Na₂MgCd₃Al₂Te₈ [P1, No. 1] by HSE06 => total spin moment 0.00 μB/formula unit
Tl₂MnSiTe₄ [I-42m, No. 121] by HSE06 => total spin moment per formula unit 0.00 μB
Y₂In₄O₉ [P-3, No. 147] by r2SCAN => magnetic moment 0.00 μB per formula unit
Hg₃MoTe₂F₆ [C2/m, No. 12] by r2SCAN+U+rVV10 => net moment 2.00 μB per formula unit